[r²SCAN] AuIrTa (space group Imm2): lowest zone-center optical phonon frequency (negative if imaginary) = 93.67 cm⁻¹
[r²SCAN] Pd8SeZn2 (space group P4/mmm): bulk elastic modulus = 158 GPa
[r²SCAN] Ag2CY6 (space group P2_1/c): main component Vzz of the EFG tensor at Ag = -2.73 ×10²¹ V/m², ηQ(Ag) = 0.69, main component Vzz of the EFG tensor at C = 0.19 ×10²¹ V/m², ηQ(C) = 0.59
[r²SCAN] Sc3Zr2In4 (space group C2/m): C46 = -23.5 GPa
[r²SCAN] AlHo (space group Pbcm): Al–Al nearest-neighbor distance = 2.71 Å, NN Ho–Al separation = 3.03 Å
[HSE06] Ce2CsCuS3Se (space group Cmcm): theoretical minimum direct band gap = 2.11 eV
[HSE06+D3(BJ)] GaNi3Te2, ultrathin sheet, two monolayers stacked with a 180° twist, tellurium above nickel: workfunction = 4.51 eV
[r²SCAN] Co3Rh (space group P6_3/mmc): D(EF) = 0.71 per eV per atom
[r²SCAN] Ag2CuTaTe4 (space group P-42m), Zn_Cu center, site fraction 1/4: cell length a = 6.351 Å, c = 6.219 Å, average nearest-neighbor distance at the 4-coordinate dopant site = 2.623 Å, ΔV/V (per-atom volumes) = 1.635 %
[r²SCAN+rVV10] AuCl6Na2Sb (space group P1): cell volume per atom = 26.2 Å3/atom
[r²SCAN] Au4RhSc5 (space group P4/mmm), (110) facet, 4.7-Å-thick slab: density of states within about 0.2 eV of the Fermi energy = 0.861 states/eV per atom
[r²SCAN+rVV10] BaSb2Sn4 (space group R-3m): C11 = 51.0 GPa, C12 = 37.8 GPa, C13 = 27.9 GPa, C44 = 20.5 GPa, C14 = 6.3 GPa
[r²SCAN+rVV10] Ag2As4Ba3 (space group C2/m): cell volume per atom = 27.9 Å3/atom
[r²SCAN+rVV10] SnSeS (space group P63mc), at 300 K: frequency at 50% cumulative lattice thermal conductivity for 100 nm grains = 67 cm⁻¹, frequency at 90% cumulative lattice thermal conductivity for 100 nm grains = 120 cm⁻¹
[r²SCAN] Co5Ir3 (space group Cmmm): bulk elastic modulus = 240 GPa
[r²SCAN+rVV10] In4S2Se3 (space group C2/m): C44 = 27.9 GPa, C55 = 21.2 GPa, C66 = 33.4 GPa, C15 = -0.8 GPa, C25 = 0.1 GPa, C35 = 6.6 GPa